Ga₃Ir [P4₂/mnm, no. 136]
functional: HSE06+SOC
undoped conductivity over relaxation time (a, 300 K): 1.8 ×10¹⁸ per Ω m s
undoped conductivity over relaxation time (a, 600 K): 3.6 ×10¹⁸ per Ω m s
undoped conductivity over relaxation time (a, 900 K): 6.0 ×10¹⁸ per Ω m s
undoped conductivity over relaxation time (c, 300 K): 3.4 ×10¹⁸ per Ω m s
undoped conductivity over relaxation time (c, 600 K): 7.5 ×10¹⁸ per Ω m s
undoped conductivity over relaxation time (c, 900 K): 13 ×10¹⁸ per Ω m s

BaGe₂P₂ [P4₂mc, no. 105]
functional: r2SCAN+SOC
remark: The undoped crystal's own electrons and holes change the coefficient by 10 μV/K or more up to 10¹⁸ per cm³ at 900 K, and the second set's often at heavier doping and lower temperature too. Those values hang on the gap, and on giving electrons and holes the same relaxation time. r2SCAN usually makes a gap too narrow. HSE06 gives these bands a gap of 1.25 eV
undoped conductivity over relaxation time (600 K): 0.0010 ×10¹⁸ per Ω m s
undoped conductivity over relaxation time (900 K): 0.031 ×10¹⁸ per Ω m s

PtCr2O8 [C2/m]
functional: r2SCAN+SOC
remark: The undoped crystal's own electrons and holes change the coefficient by 10 μV/K or more up to 10¹⁹ per cm³ at 900 K, and the second set's often at heavier doping and lower temperature too. Those values, of which some even have their sign reversed, hang on the gap, and on giving electrons and holes the same relaxation time. r2SCAN usually makes a gap too narrow. HSE06 gives these bands a gap of 2.12 eV
undoped conductivity over relaxation time (600 K): 0.00097 ×10¹⁸ per Ω m s
undoped conductivity over relaxation time (900 K): 0.038 ×10¹⁸ per Ω m s

Al₂CaSi₂ [P3̄m1, no. 164]
functional: r2SCAN+SOC
remark: The undoped crystal's own electrons and holes change the coefficient by 10 μV/K or more up to 10²⁰ per cm³ at 300 K, up to 10²⁰ at 600 K and up to 10²¹ at 900 K, and the second set's often at heavier doping and lower temperature too. Those values, of which some even have their sign reversed, hang on the overlap, and on giving electrons and holes the same relaxation time. r2SCAN can close a real gap. HSE06 gives these bands no gap
undoped conductivity over relaxation time (300 K): 37 ×10¹⁸ per Ω m s
undoped conductivity over relaxation time (600 K): 43 ×10¹⁸ per Ω m s
undoped conductivity over relaxation time (900 K): 51 ×10¹⁸ per Ω m s

Pb₆S₅ [C2/m, no. 12]
functional: r2SCAN+SOC
remark: The undoped crystal's own electrons and holes change the coefficient by 10 μV/K or more up to 10²⁰ per cm³ at 300 K, up to 10²⁰ at 600 K and up to 10²¹ at 900 K, and the second set's often at heavier doping and lower temperature too. Those values, of which some even have their sign reversed, hang on the overlap, and on giving electrons and holes the same relaxation time. r2SCAN can close a real gap. HSE06 gives these bands no gap
undoped conductivity over relaxation time (best conducting, 300 K): 45 ×10¹⁸ per Ω m s
undoped conductivity over relaxation time (best conducting, 600 K): 60 ×10¹⁸ per Ω m s
undoped conductivity over relaxation time (best conducting, 900 K): 76 ×10¹⁸ per Ω m s
undoped conductivity over relaxation time (second, 300 K): 33 ×10¹⁸ per Ω m s
undoped conductivity over relaxation time (second, 600 K): 41 ×10¹⁸ per Ω m s
undoped conductivity over relaxation time (second, 900 K): 49 ×10¹⁸ per Ω m s

Zn₂Cd₂Te₃Se [C2, no. 5]
functional: HSE06+SOC
undoped conductivity over relaxation time (900 K): 0.00026 ×10¹⁸ per Ω m s

Ba2InSbS5 [Cmc21]
functional: r2SCAN+SOC
undoped conductivity over relaxation time (900 K): 0.0011 ×10¹⁸ per Ω m s

Ni₄Ti₂ZrAs₄ [Pm, no. 6]
functional: r2SCAN+SOC
remark: The undoped crystal's own electrons and holes change the coefficient by 10 μV/K or more up to 10²¹ per cm³ at 300 K, up to 10²¹ at 600 K and up to 10²¹ at 900 K, and the second set's often at heavier doping and lower temperature too. Those values, of which some even have their sign reversed, hang on the overlap, and on giving electrons and holes the same relaxation time. r2SCAN can close a real gap. HSE06 gives these bands no gap
undoped conductivity over relaxation time (best conducting, 300 K): 26 ×10¹⁸ per Ω m s
undoped conductivity over relaxation time (best conducting, 600 K): 33 ×10¹⁸ per Ω m s
undoped conductivity over relaxation time (best conducting, 900 K): 40 ×10¹⁸ per Ω m s
undoped conductivity over relaxation time (second, 300 K): 19 ×10¹⁸ per Ω m s
undoped conductivity over relaxation time (second, 600 K): 21 ×10¹⁸ per Ω m s
undoped conductivity over relaxation time (second, 900 K): 22 ×10¹⁸ per Ω m s

U₃CaK₄O₁₂ [Im3̄m, no. 229]
functional: r2SCAN+SOC
undoped conductivity over relaxation time (900 K): 0.00024 ×10¹⁸ per Ω m s

MnP4 [Cc]
functional: HSE06+SOC
undoped conductivity over relaxation time (best conducting, 900 K): 0.00030 ×10¹⁸ per Ω m s
undoped conductivity over relaxation time (second, 900 K): 0.00030 ×10¹⁸ per Ω m s
undoped conductivity over relaxation time (third, 900 K): 0.00018 ×10¹⁸ per Ω m s

ScPSe2S2 [P-1]
functional: r2SCAN+SOC
undoped conductivity over relaxation time (900 K): 0.00062 ×10¹⁸ per Ω m s

ScRhSi2 [Pnma]
functional: r2SCAN+SOC
remark: The undoped crystal's own electrons and holes change the coefficient by 10 μV/K or more up to 10²¹ per cm³ at 300 K, up to 10²¹ at 600 K and up to 10²¹ at 900 K, and the second set's often at heavier doping and lower temperature too. Those values hang on the overlap, and on giving electrons and holes the same relaxation time. HSE06 gives these bands no gap
undoped conductivity over relaxation time (c, 300 K): 30 ×10¹⁸ per Ω m s
undoped conductivity over relaxation time (c, 600 K): 30 ×10¹⁸ per Ω m s
undoped conductivity over relaxation time (c, 900 K): 30 ×10¹⁸ per Ω m s

OsNa₂O₄ [P6̄2m, no. 189]
functional: r2SCAN+SOC
remark: The undoped crystal's own electrons and holes change the coefficient by 10 μV/K or more up to 10¹⁹ per cm³ at 600 K and up to 10²⁰ at 900 K, and the second set's often at heavier doping and lower temperature too. Those values hang on the gap, and on giving electrons and holes the same relaxation time. r2SCAN usually makes a gap too narrow. HSE06 gives these bands a gap of 1.79 eV
undoped conductivity over relaxation time (300 K): 0.00050 ×10¹⁸ per Ω m s
undoped conductivity over relaxation time (600 K): 0.19 ×10¹⁸ per Ω m s
undoped conductivity over relaxation time (900 K): 1.6 ×10¹⁸ per Ω m s

Sr3Al2As4 [C2/c]
functional: HSE06+SOC
undoped conductivity over relaxation time (900 K): 0.00011 ×10¹⁸ per Ω m s

SbTe [P-3m1]
functional: HSE06+SOC
undoped conductivity over relaxation time (300 K): 4.2 ×10¹⁸ per Ω m s
undoped conductivity over relaxation time (600 K): 5.6 ×10¹⁸ per Ω m s
undoped conductivity over relaxation time (900 K): 7.6 ×10¹⁸ per Ω m s

CuScTiS4 [Imma]
functional: r2SCAN+SOC
remark: The undoped crystal's own electrons and holes change the coefficient by 10 μV/K or more up to 10²⁰ per cm³ at 300 K, up to 10²⁰ at 600 K and up to 10²⁰ at 900 K, and the second set's often at heavier doping and lower temperature too. Those values hang on the overlap, and on giving electrons and holes the same relaxation time. r2SCAN can close a real gap. HSE06 gives these bands a gap of 0.34 eV
undoped conductivity over relaxation time (300 K): 3.3 ×10¹⁸ per Ω m s
undoped conductivity over relaxation time (600 K): 6.1 ×10¹⁸ per Ω m s
undoped conductivity over relaxation time (900 K): 11 ×10¹⁸ per Ω m s

CuLaBaTeSe₂ [Cmcm, no. 63]
functional: r2SCAN+SOC
remark: The undoped crystal's own electrons and holes change the coefficient by 10 μV/K or more up to 10¹⁸ per cm³ at 900 K, and the second set's often at heavier doping and lower temperature too. Those values hang on the gap, and on giving electrons and holes the same relaxation time. r2SCAN usually makes a gap too narrow. HSE06 gives these bands a gap of 1.56 eV
undoped conductivity over relaxation time (600 K): 4.3e-05 ×10¹⁸ per Ω m s
undoped conductivity over relaxation time (900 K): 0.0038 ×10¹⁸ per Ω m s

Hg3Se2S [Cc]
functional: r2SCAN+SOC
remark: The undoped crystal's own electrons and holes change the coefficient by 10 μV/K or more up to 10¹⁹ per cm³ at 300 K, up to 10²⁰ at 600 K and up to 10²⁰ at 900 K, and the second set's often at heavier doping and lower temperature too. Those values, of which some even have their sign reversed, hang on the gap, and on giving electrons and holes the same relaxation time. r2SCAN can close a real gap. HSE06 gives these bands no gap
undoped conductivity over relaxation time (third, 300 K): 0.83 ×10¹⁸ per Ω m s
undoped conductivity over relaxation time (third, 600 K): 2.2 ×10¹⁸ per Ω m s
undoped conductivity over relaxation time (third, 900 K): 4.0 ×10¹⁸ per Ω m s

Rh₂LiSi₂ [P4/mbm, no. 127]
functional: r2SCAN+SOC
remark: The undoped crystal's own electrons and holes change the coefficient by 10 μV/K or more up to 10²¹ per cm³ at 300 K, up to 10²¹ at 600 K and up to 10²¹ at 900 K, and the second set's often at heavier doping and lower temperature too. Those values hang on the overlap, and on giving electrons and holes the same relaxation time. HSE06 gives these bands no gap
undoped conductivity over relaxation time (300 K): 360 ×10¹⁸ per Ω m s
undoped conductivity over relaxation time (600 K): 370 ×10¹⁸ per Ω m s
undoped conductivity over relaxation time (900 K): 370 ×10¹⁸ per Ω m s

mercury(II) hydroxide fluoride [P2₁2₁2₁, no. 19]
functional: r2SCAN+SOC
undoped conductivity over relaxation time (a, 900 K): 0.00034 ×10¹⁸ per Ω m s
undoped conductivity over relaxation time (b, 900 K): 0.00030 ×10¹⁸ per Ω m s
undoped conductivity over relaxation time (c, 900 K): 0.00053 ×10¹⁸ per Ω m s

ScCuSrSeS₂ [Cmcm, no. 63]
functional: HSE06+SOC
undoped conductivity over relaxation time (900 K): 0.00016 ×10¹⁸ per Ω m s

Al₂MgSe₄ [R3̄m, no. 166]
functional: r2SCAN+SOC
undoped conductivity over relaxation time (a, 900 K): 0.00028 ×10¹⁸ per Ω m s
undoped conductivity over relaxation time (c, 900 K): 8.2e-05 ×10¹⁸ per Ω m s

delafossite CuRhO2 [R-3m]
functional: r2SCAN+SOC
remark: The undoped crystal's own electrons and holes change the coefficient by 10 μV/K or more up to 10¹⁹ per cm³ at 900 K, and the second set's often at heavier doping and lower temperature too. Those values, of which some even have their sign reversed, hang on the gap, and on giving electrons and holes the same relaxation time. r2SCAN usually makes a gap too narrow. HSE06 gives these bands a gap of 2.26 eV
undoped conductivity over relaxation time (a, 600 K): 0.0020 ×10¹⁸ per Ω m s
undoped conductivity over relaxation time (a, 900 K): 0.086 ×10¹⁸ per Ω m s
undoped conductivity over relaxation time (c, 600 K): 0.0018 ×10¹⁸ per Ω m s
undoped conductivity over relaxation time (c, 900 K): 0.076 ×10¹⁸ per Ω m s

GaZn₂O₂N [Cmc2₁, no. 36]
functional: r2SCAN+SOC
undoped conductivity over relaxation time (900 K): 0.00057 ×10¹⁸ per Ω m s

InBa₂SbSe₅ [Cmc2₁, no. 36]
functional: r2SCAN+SOC
remark: The undoped crystal's own electrons and holes change the coefficient by 10 μV/K or more up to 10¹⁸ per cm³ at 900 K, and the second set's often at heavier doping and lower temperature too. Those values hang on the gap, and on giving electrons and holes the same relaxation time. r2SCAN usually makes a gap too narrow. HSE06 gives these bands a gap of 1.45 eV
undoped conductivity over relaxation time (600 K): 9.4e-05 ×10¹⁸ per Ω m s
undoped conductivity over relaxation time (900 K): 0.0067 ×10¹⁸ per Ω m s

orthorhombic silver indium selenide
functional: r2SCAN+SOC
remark: The undoped crystal's own electrons and holes change the coefficient by 10 μV/K or more up to 10¹⁸ per cm³ at 600 K and up to 10¹⁹ at 900 K, and the second set's often at heavier doping and lower temperature too. Those values, of which some even have their sign reversed, hang on the gap, and on giving electrons and holes the same relaxation time. r2SCAN usually makes a gap too narrow. HSE06 gives these bands a gap of 0.99 eV
undoped conductivity over relaxation time (a, 300 K): 0.00012 ×10¹⁸ per Ω m s
undoped conductivity over relaxation time (a, 600 K): 0.036 ×10¹⁸ per Ω m s
undoped conductivity over relaxation time (a, 900 K): 0.30 ×10¹⁸ per Ω m s
undoped conductivity over relaxation time (b, 300 K): 9.9e-05 ×10¹⁸ per Ω m s
undoped conductivity over relaxation time (b, 600 K): 0.032 ×10¹⁸ per Ω m s
undoped conductivity over relaxation time (b, 900 K): 0.27 ×10¹⁸ per Ω m s

RhSi₃P₃ [P2₁, no. 4]
functional: HSE06+SOC
undoped conductivity over relaxation time (900 K): 0.00025 ×10¹⁸ per Ω m s

TlInS2-III [P63/mmc]
functional: r2SCAN+SOC
remark: The undoped crystal's own electrons and holes change the coefficient by 10 μV/K or more up to 10¹⁸ per cm³ at 600 K and up to 10¹⁹ at 900 K, and the second set's often at heavier doping and lower temperature too. Those values hang on the gap, and on giving electrons and holes the same relaxation time. r2SCAN usually makes a gap too narrow. HSE06 gives these bands a gap of 0.82 eV
undoped conductivity over relaxation time (a, 300 K): 5.7e-05 ×10¹⁸ per Ω m s
undoped conductivity over relaxation time (a, 600 K): 0.027 ×10¹⁸ per Ω m s
undoped conductivity over relaxation time (a, 900 K): 0.27 ×10¹⁸ per Ω m s
undoped conductivity over relaxation time (c, 300 K): 0.00015 ×10¹⁸ per Ω m s
undoped conductivity over relaxation time (c, 600 K): 0.058 ×10¹⁸ per Ω m s
undoped conductivity over relaxation time (c, 900 K): 0.49 ×10¹⁸ per Ω m s

niobium dioxide [P2/c, no. 13]
functional: r2SCAN+SOC
remark: The undoped crystal's own electrons and holes change the coefficient by 10 μV/K or more up to 10²¹ per cm³ at 300 K, up to 10²¹ at 600 K and up to 10²¹ at 900 K, and the second set's often at heavier doping and lower temperature too. Those values, of which some even have their sign reversed, hang on the overlap, and on giving electrons and holes the same relaxation time. r2SCAN can close a real gap
undoped conductivity over relaxation time (third, 300 K): 33 ×10¹⁸ per Ω m s
undoped conductivity over relaxation time (third, 600 K): 36 ×10¹⁸ per Ω m s
undoped conductivity over relaxation time (third, 900 K): 39 ×10¹⁸ per Ω m s

Ga₂Cu₂TeS₃ [C2, no. 5]
functional: HSE06+SOC
undoped conductivity over relaxation time (900 K): 0.00010 ×10¹⁸ per Ω m s

Au₃P₁₁ [Cm, no. 8]
functional: r2SCAN+SOC
remark: The undoped crystal's own electrons and holes change the coefficient by 10 μV/K or more up to 10¹⁸ per cm³ at 900 K, and the second set's often at heavier doping and lower temperature too. Those values hang on the gap, and on giving electrons and holes the same relaxation time. r2SCAN usually makes a gap too narrow. HSE06 gives these bands a gap of 1.06 eV
undoped conductivity over relaxation time (best conducting, 600 K): 0.016 ×10¹⁸ per Ω m s
undoped conductivity over relaxation time (best conducting, 900 K): 0.23 ×10¹⁸ per Ω m s
undoped conductivity over relaxation time (second, 600 K): 0.0071 ×10¹⁸ per Ω m s
undoped conductivity over relaxation time (second, 900 K): 0.11 ×10¹⁸ per Ω m s
undoped conductivity over relaxation time (third, 600 K): 0.0056 ×10¹⁸ per Ω m s
undoped conductivity over relaxation time (third, 900 K): 0.089 ×10¹⁸ per Ω m s

CuLaSe₂ [P2₁/c, no. 14]
functional: r2SCAN+SOC
undoped conductivity over relaxation time (best conducting, 600 K): 6.5e-05 ×10¹⁸ per Ω m s
undoped conductivity over relaxation time (best conducting, 900 K): 0.0047 ×10¹⁸ per Ω m s
undoped conductivity over relaxation time (second, 600 K): 3.6e-05 ×10¹⁸ per Ω m s
undoped conductivity over relaxation time (second, 900 K): 0.0034 ×10¹⁸ per Ω m s
undoped conductivity over relaxation time (third, 600 K): 2e-05 ×10¹⁸ per Ω m s
undoped conductivity over relaxation time (third, 900 K): 0.0018 ×10¹⁸ per Ω m s